r2SCAN+rVV10 predicts that sapphire (aluminum oxide) has a longitudinal sound speed of 11.0 km/s, a shear wave velocity of 6.45 km/s and a θ_D of 1043 K. When it is measured, the longitudinal speed of sound is 10.86 km/s (sapphire), the transverse speed of sound is 6.37 km/s (α-corundum structure, polycrystal, bulk density 3.972 g/cm3) and the Debye temperature is 1030 K (hexagonal).

r2SCAN+rVV10 predicts that amorphous SiBAlON (21.5 at.% Si, 11.7 at.% B, 3.3 at.% Al, 59.7 at.% O and 3.8 at.% N) (remark: a learned potential made the glass) has a longitudinal speed of sound of 5.82 km/s and a shear wave velocity of 3.35 km/s.

r2SCAN+rVV10 predicts that amorphous aluminum silicon boron strontium oxide (Al0.57Si0.2B0.16Sr0.07O1.565) (remark: a learned potential made the glass) has a longitudinal speed of sound of 6.28 km/s and a shear wave velocity of 3.56 km/s.

rVV10 predicts that pyrite-type platinum diantimonide [Pa-3, No. 205] has a longitudinal sound speed of 4.03 km/s, a shear wave velocity of 2.25 km/s and a θ_D of 255 K. Experimentally, it has a Debye temperature of 330 K (pyrite, single crystal, 0 K, calorimetric, approximate).

r2SCAN+rVV10 predicts that amorphous SiBON (37.6 at.% Si, 2 at.% B, 24.8 at.% O and 35.6 at.% N) (remark: a learned potential made the glass) has a longitudinal speed of sound of 8.96 km/s and a shear wave velocity of 5.21 km/s.

rev-vdW-DF2 gives CdI2-type nickel ditelluride a longitudinal sound speed of 3.55 km/s, a shear wave velocity of 1.93 km/s and a θ_D of 221 K.

PBE+D3 gives PtHg [P4/mmm] a longitudinal sound speed of 3.44 km/s, a shear wave velocity of 1.49 km/s and a θ_D of 192 K. Measurements on PtHg (tetragonal, P4/mmm) find a Debye temperature of 206 K (199Hg Mössbauer recoil-free fraction).

r2SCAN+rVV10 gives amorphous B45Zn22Al17Ca16 oxide (remark: a learned potential made the glass) a longitudinal speed of sound of 5.56 km/s and a shear wave velocity of 2.90 km/s.

r2SCAN+rVV10 predicts that amorphous silicon potassium boron oxide (Si0.57K0.3B0.13O1.485) (remark: a learned potential made the glass) has a longitudinal speed of sound of 4.38 km/s and a shear wave velocity of 2.54 km/s.

r2SCAN+rVV10 predicts that amorphous Si68Mg26B6 oxynitride with 45% N (remark: a learned potential made the glass) has a longitudinal speed of sound of 7.64 km/s and a shear wave velocity of 4.36 km/s.